Calculated properties

SnZrBa2O6 (space group Fm-3m) by optB88-vdW -> volume 14.7 Å³/atom